With r2SCAN, we obtain for TbCoSi (space group Pnma, orthorhombic) a hull distance of 50 meV per atom, a Fermi-level density of states of 0.58 per eV per atom, a band-structure Sommerfeld coefficient γ_band of 4.11 mJ/(mol K²), a calculated density of 8.16 g/cm3 and a net magnetisation without the 4f contribution of 0.00 μB per formula unit.
Calculations on CaSc2Zn3 (space group P4/mmm, tetragonal) with r2SCAN yield a hull distance of 14 meV per atom, a cohesive energy Ec of 2.77 eV atom⁻¹, a Fermi-level density of states of 0.64 per eV per atom, a band-structure Sommerfeld coefficient γ_band of 9.00 mJ/(mol K²) and a calculated density of 4.48 g/cm3.